RuTi3W2 (P4/mmm); TPSS; unit cell volume (6 atoms) 91.15 Å³